Computed values

Compound, Symmetry, Case, Functional, Remark, CBM effective mass [m_0]
MoSn₂CsF₈, P1̄, -, r²SCAN+U, -, 0.86
HgRbSe, Pmm2, -, r²SCAN+rVV10, -, 0.52
ordered Sn₀.₅Ge₀.₅Se₀.₅Te₀.₅, R3m, -, DFT-r2SCAN, -, 0.24
SnHfGe₂O₇, C2, -, DFT-r2SCAN, -, 1.70
ordered K₀.₂₅Rb₀.₇₅LiTe, I4mm, ε_biax = -1.5% in the (001) plane, DFT-HSE06, -, 0.25
ordered Cs₀.₆Li₀.₄Br₀.₆Cl₀.₄, I4/mmm, -, r²SCAN+rVV10, -, 0.41
NbBr₃, P1̄, -, r²SCAN+rVV10, -, 5.10
CaTiP2O8, C2/m, -, DFT-PBEsol, doubtful, 2.32
PtBaO₃, P6₃mc, -, DFT-r2SCAN, -, 2.20
Fe₂TlLiCl₈, C2/m, -, r²SCAN+U+rVV10, -, 43.00
tetragonal MoSrO₄, -, -, HISS, -, 2.37
Sc₂S₃, R3̄m, -, r²SCAN+rVV10, -, 0.86
IrMg₂Na₃O₆, C2/m, -, DFT-r2SCAN, -, 2.80
Ga₂S₃, Cm, -, GLLB-SC, -, 0.38
Tl3PmBi2S6, C2/m, -, r²SCAN+rVV10, -, 0.26
ordered Cs₀.₅Rb₀.₅HCl₂, I422, -, DFT (LDA), -, 0.42